Computed values

PdAgCoIn (P3m1)
functional: optB86b-vdW
remark: another spin order may be lower
net magnetic moment: 1.33 μB per formula unit

WO3 (Pbcm)
functional: hybrid DFT (HSE06)
net magnetic moment: 0.00 μB per formula unit

ZrVN2 (P-3m1)
functional: DFT-PBEsol
net magnetic moment: 0.19 μB per formula unit

Rh3Pt5Zn4 (P4/mmm)
functional: DFT (r2SCAN)
net magnetic moment: 0.00 μB per formula unit

Al2IrO6 (Pnnm)
functional: DFT (r2SCAN)
net magnetic moment: 0.00 μB per formula unit

Li2UBr6 (P-31c)
functional: HLE17
remark: not the ground state
net magnetic moment: 2.00 μB per formula unit

RbLuSe2 (R-3m)
functional: HSEsol
net magnetic moment: 0.00 μB per formula unit

MgMnSn2O6 (R3)
functional: DFT-PBEsol
remark: another spin order may be lower
net magnetic moment: 5.00 μB per formula unit

NbMn4Co (F-43m)
functional: DFT (LDA)
net magnetic moment: 0.00 μB per formula unit

Sr6MgHf(BO3)6 (R-3)
functional: hybrid DFT (HSE06)
net magnetic moment: 0.00 μB per formula unit

U2OsAl3 (P63/mmc)
functional: DFT (r2SCAN)
net magnetic moment: 5.69 μB per formula unit

Mn3RuN (P-4m2)
functional: DFT-PBE
net magnetic moment: 0.00 μB per formula unit

ZrTiAs (Pnma)
functional: DFT-PBEsol
net magnetic moment: 0.00 μB per formula unit

LaZr9O20 (P1)
functional: DFT (r2SCAN)
remark: the magnetic order is undecided
net magnetic moment: 1.00 μB per formula unit

CaSc2ZrN4 (I4/mmm)
functional: DFT (r2SCAN)
net magnetic moment: 0.00 μB per formula unit

OH2Cl2 (Cm)
functional: rev-vdW-DF2
net magnetic moment: 0.00 μB per formula unit

CuF3 (C2/m)
functional: r2SCAN-L
remark: other calculations of this phase find no net moment
net magnetic moment: 2.0 μB per formula unit

Pb2Sc9N6S2 (P-3m1)
functional: DFT-PBEsol
net magnetic moment: 0.00 μB per formula unit

CsRbHf4Zr4N10 (P2/m)
functional: DFT (r2SCAN)
net magnetic moment: 0.00 μB per formula unit

KAsTe2 (C2/c)
functional: DFT (r2SCAN)
net magnetic moment: 0.00 μB per formula unit

TbTi2Ga4 (I4/mmm)
functional: DFT (r2SCAN)
remark: 4f moments left out
net magnetic moment: 0.00 μB per formula unit

CsClO4·H2O (C2)
functional: r2SCAN+rVV10
net magnetic moment: 0.00 μB per formula unit

Sc9Ti3N13 (R3)
functional: DFT (r2SCAN)
net magnetic moment: 0.00 μB per formula unit

CsHg2Zn2Sb3 (P63/mmc)
functional: r2SCAN+rVV10
net magnetic moment: 0.00 μB per formula unit